Simulation summary

| crystal | symmetry | case | functional | remark | result |
|---|---|---|---|---|---|
| GaVO4 | No. 12 | negative charge carriers (e⁻) | HSE06 + SOC | - | Seebeck coefficient at 900 K and a carrier concentration of 1e+18 cm⁻³ -852 μV K⁻¹; Seebeck coefficient at 900 K and a carrier concentration of 1e+19 cm⁻³ -654 μV K⁻¹; Seebeck coefficient at 900 K and a carrier concentration of 1e+20 cm⁻³ -455 μV K⁻¹; Seebeck coefficient at 900 K and a carrier concentration of 1e+21 cm⁻³ -255 μV K⁻¹ |
| ScNi6Sn6 | No. 191 | - | DFT-r2SCAN | - | main component Vzz of the EFG tensor at Sc -2.29 ×10²¹ V/m²; asymmetry parameter η of the Sc EFG tensor 0.00; abs(CQ) for Sc 12.2 MHz; highest pure quadrupole resonance frequency of scandium 2.61 MHz; main component Vzz of the EFG tensor at Ni -1.89 ×10²¹ V/m²; asymmetry parameter η of the Ni EFG tensor 0.85 |
| Rb2NaHoF6 | No. 87 | holes in the valence band | DFT-HSE06 | The holes are so heavy that they may hop rather than move in bands, which the calculation assumes | Seebeck coefficient at 300 K and a carrier concentration of 1e+18 cm⁻³ 838 μV K⁻¹; Seebeck coefficient at 300 K and a carrier concentration of 1e+19 cm⁻³ 640 μV K⁻¹; Seebeck coefficient at 300 K and a carrier concentration of 1e+20 cm⁻³ 441 μV K⁻¹; Seebeck coefficient at 300 K and a carrier concentration of 1e+21 cm⁻³ 241 μV K⁻¹ |
| In7Sb | Fm-3m | - | DFT-r2SCAN | - | optical absorption per unit volume of a small spherical particle in water between 400 and 700 nm 5.0 μm²/μm³; optical absorption per unit volume of a small spherical particle in water between 700 and 1350 nm 1.3 μm²/μm³ |
| rock-salt MgSe | Fm-3m | Zn on Mg's site | r²SCAN with HSE06 band edges | - | (+/0) level relative to the valence band maximum 0.07 eV; (+/0) level's depth below the conduction band minimum 2.58 eV |
| ilmenite-type ZnGeO3 | No. 148 | Er replacing Zn (ErZn) | r²SCAN with HSE06 band edges | 4f levels left out | (+/0) level relative to the valence band maximum 4.40 eV; (+/0) level's depth below the conduction band minimum 0.02 eV |
| GaSbAs2 | No. 166 | - | DFT-PBEsol | without LO-TO splitting | highest phonon wavenumber at q = 0 (without LO–TO splitting) 174 cm⁻¹ |
| Sr2ScMoO6 | No. 2 | - | r²SCAN+U | - | 3d orbital population per Sc atom (occupied states) 1.3; barycentre of the filled part of the Sc 3d band referenced to the valence band edge Ev -4.05 eV; 4d orbital population per Mo atom (occupied states) 3.5; barycentre of the filled part of the Mo 4d band referenced to the valence band edge Ev -5.00 eV; 2p orbital population per O atom (occupied states) 5.1; barycentre of the filled part of the O 2p band referenced to the valence band edge Ev -3.53 eV |